Simulation summary

Na2PbHfCl8 in P2/m
functional: HSE
calculated E_gap: 3.57 eV

ZnGa14Sn in P4/mmm
functional: r²SCAN
calculated E_gap: 0.00 eV

film of Ti(0001) on ZrO2-ended BaZrO3(001)
functional: r²SCAN+rVV10 with HSE06 band edges
barrier height Φ_Bn: 0.545 eV

TlTcH2Br8 in C2/m
functional: r²SCAN+rVV10 shifted to the HSE06 gap
calculated optical absorption onset relative to E_g: 0.15 eV
photon energy at which the direct absorption coefficient reaches 10 μm⁻¹: 1.06 eV
ideal solar cell efficiency for a 0.5 μm thick absorber with direct absorption only: 25.3 %

CaPtGa6 in P4/mmm
functional: r²SCAN
remark: metallic, and in good metals electrons carry most of the heat
carrier thermal conductivity at room temperature according to the Wiedemann–Franz law: 39 W m-1 K-1
Pugh ratio (K/G): 2.96
longitudinal speed of sound: 4.03 km/s
shear wave velocity: 1.94 km/s
average elastic wave velocity v_m: 2.18 km/s
θ_Debye: 245 K
theoretical minimum κ_L: 0.62 W m-1 K-1

Ti6RuZn5 in Cmmm
functional: r²SCAN
average QTAIM atomic volume of Ti: 11.3 Å^3
average QTAIM atomic volume of Ru: 23.3 Å^3
average QTAIM atomic volume of Zn: 17.9 Å^3

GdCuO3 in Pnma, at 600 K
functional: r²SCAN
percentage ratio of third-order to harmonic forces under classical thermal sampling: 23
4ph percentage of the scattering rate of heat-carrying modes: 8
percentage of κ_lat carried by phonon coherences: 9

Tl9SmTe6 in I4/m
functional: r²SCAN+rVV10 shifted to the HSE06 gap
refractive index for 589 nm light polarised normal to the c axis: 5.29
refractive index along the c axis at 589 nm: 5.52

Pd5Ag2Zn in I4/mmm
functional: r²SCAN
resistivity–mean free path product along the worst axis: 11.8 ×10⁻¹⁶ Ω m²

Pd7Al3 in C2/m
functional: r²SCAN
remark: metallic, and in good metals electrons carry most of the heat
Pugh ratio (K/G): 2.84
longitudinal speed of sound: 5.20 km/s
shear wave velocity: 2.54 km/s
average elastic wave velocity v_m: 2.86 km/s
θ_Debye: 350 K
theoretical minimum κ_L: 0.97 W m-1 K-1

RbBaSbSe4 in P21/m
functional: r²SCAN+rVV10
V_zz at the Rb nucleus: 1.86 ×10²¹ V/m²
Rb quadrupolar asymmetry parameter η_Q: 0.85
magnitude of C_Q(Rb): 6.00 MHz
highest NQR transition frequency for Rb: 3.34 MHz
V_zz at the Ba nucleus: -5.42 ×10²¹ V/m²
Ba quadrupolar asymmetry parameter η_Q: 0.45

Ba3SnSb2O9 in P-3m1
functional: r²SCAN
interband contribution to ε_2 at 0.5 eV: 16
interband contribution to ε_2 at 0.75 eV: 33
interband contribution to ε_2 at 1 eV: 9.4
interband contribution to ε_2 at 1.25 eV: 2.9
interband contribution to ε_2 at 1.5 eV: 1.2
interband contribution to ε_2 at 2 eV: 1.4

Ba2Sb2O5 in Pnma, Sb-121 Moessbauer spectrometry
functional: r²SCAN
⟨δ⟩ relative to InSb: -0.77 mm/s

WSi5C6 in P3m1
functional: GFN1-xTB (tight binding)
volume: 11.7 A^3/atom

CaHf4N6 in Cmcm
functional: HSE
volume: 12.7 A^3/atom

Mg4LaY in F-43m, -4.5% biaxial strain in the (110) plane, other dimensions held
functional: HSE
calculated E_gap: 0.00 eV

Sc2AgAl2 in P4/mbm
functional: r²SCAN
resistivity–mean free path product along the worst axis: 20.1 ×10⁻¹⁶ Ω m²

In6S7 in P21/m, (101) surface, ending in half a plane of In over S, from the bulk band edges
functional: HSE
surface ionization potential: 5.21 eV

La2Pt2Au in P4/mbm
functional: r²SCAN
DOS at E_F with SOC: 0.64 per eV per atom

BeAlB in F-43m
functional: r²SCAN
elastic stiffness constant C11: 394 GPa
elastic stiffness constant C12: 21.5 GPa
elastic stiffness constant C44: 119 GPa

BaHgSbH in P3m1
functional: r²SCAN+rVV10
V_zz at the Ba nucleus: 5.69 ×10²¹ V/m²
Ba quadrupolar asymmetry parameter η_Q: 0.00
magnitude of C_Q(Ba): 32.5 MHz
highest NQR transition frequency for Ba: 16.2 MHz
V_zz at the Sb nucleus: -23.1 ×10²¹ V/m²
Sb quadrupolar asymmetry parameter η_Q: 0.00

RbSrInO3 in Cmcm
functional: r²SCAN
energy separation ΔE to the next valence band: 0.01 eV

Fe2P-type dimanganese phosphide in P-62m
functional: r²SCAN
bulk modulus K: 112 GPa

MgTiIrAl in F-43m, magnesium vacancy, in the growth that favours it most
functional: r²SCAN with HSE06 band edges
remark: further charges may be stable
formation energy E_f of the defect with charge -2 for a Fermi level at the top of the valence band: 1.08 eV

ordered SnTe0.8Se0.2 in I4/mmm
functional: r²SCAN+rVV10
shear modulus G: 31.0 GPa
tensile modulus: 76.3 GPa
Poisson ratio (ν): 0.23
density ρ: 6.38 g/cm3
bulk modulus B: 47.5 GPa
universal anisotropy factor A_U: 2.5

LuAlB2O6 in R-3
functional: PET-OMAD-S (machine-learned potential)
elastic modulus C44: 71.03 GPa
Poisson's ratio (Voigt–Reuss–Hill average): 0.275
v_L (polycrystal): 6.927 km/s
polycrystalline shear wave velocity: 3.858 km/s
Debye temperature Θ_D from the average sound velocity: 601.1 K

BaSrMg2 in P4/mmm
functional: GGA-PBEsol
unit-cell parameter a: 5.969 Å
cell length c: 4.167 Å
density ρ: 3.059 g/cm3
⟨d_NN⟩: 3.640 Å

Ba2IrPt3Sb4 in P-4m2
functional: r²SCAN
resistivity–mean free path product along the worst axis: 79.2 ×10⁻¹⁶ Ω m²

ordered Ta0.5Nb0.5Ga in Pmc21
functional: r²SCAN
lightness (L*): 76
a* value: 1
CIELAB b*: 1
CIELAB chroma C*: 2

Ce2Br2Cl3 in C2/m
functional: r²SCAN+U shifted to the HSE06 gap
refractive index extrapolated to infinite wavelength: 2.36
ε_∞: 5.59
real part of the complex refractive index at 589 nm: 1.92
birefringence Δn at long wavelengths: 0.856
birefringence at a wavelength of 589 nm: 0.724
photon energy at which the direct absorption coefficient reaches 1 μm⁻¹: 1.15 eV

CaScAg2Pb2 in P-3m1, on the lattice of CaScCu2Pb2
functional: PET-OMat-S (machine-learned potential)
lowest zone-centre optic mode frequency (negative when imaginary): 59.94 cm^-1

Li4Sc3USe8 in R-3m
functional: r²SCAN
density of states at the Fermi level: 0.087 per eV per atom